Computed values

| crystal | space group | method | volume of the unit cell [Å³] | number of atoms in the cell | volume per atom [Å³] |
|---|---|---|---|---|---|
| Ba<sub>2</sub>SrMg | F-43m | PBEsol | 699.1 | 16 | 43.69 |